Simulation summary

Formula & Symmetry & Method & Magnetic moment per formula unit [μB] \\
\hline
rhombohedral Lu2LiNaO4 & R-3m, #166 & HSE06 & 0.00 \\